| Crystal | Space group | Theory | Result |
|---|---|---|---|
| Sr₆ZrO₈ | Fm3̄m | r²SCAN | unit cell volume 1044 Å³; number of formula units Z 4 |
| V₈CrW | C2/m | r²SCAN | unit cell volume 265.9 Å³; number of atoms in the cell 20 |
| Zn₂MnF₆ | I4/m | r2SCAN+U | unit cell volume 960.5 Å³; number of formula units Z 8; volume per atom 13.34 Å³ |
| ThPa₂Te₉ | P2₁/c | optB86b-vdW | unit cell volume 1618 Å³; number of formula units Z 4 |
| Ba₄HfSnRu₂O₁₂ | R3̄m | MACE-MPA-0 (machine-learned potential) | unit cell volume (hexagonal axes, Z = 3) 898.0 Å³ |
| CsRb2CaBr5 | Immm | r2SCAN+rVV10 | unit cell volume 711.7 Å³; number of formula units Z 2 |
| CaCdO₂ | R3̄m | r2SCANh | unit cell volume (hexagonal axes) 478.1 Å³; number of formula units Z 9 |
| W3VC4 | Amm2 | PET-MAD-S 1.6 (machine-learned potential) | unit cell volume (16 atoms) 163.1 Å³ |